At the r2SCAN level, rutile SnO2 (P42/mnm) shows a magnetic moment per formula unit of 0.00 μB.
At the PBEsol level, ZrVNb2 (Imm2) (remark: another spin order may be lower) shows a magnetic moment per formula unit of 1.09 μB.
At the SCAN level, monoclinic Bi2RuAlO6 (C2/m) shows a magnetic moment per formula unit of 0.00 μB.
According to PBEsol, rock-salt BaO (Fm-3m) has a magnetic moment per formula unit of 0.00 μB.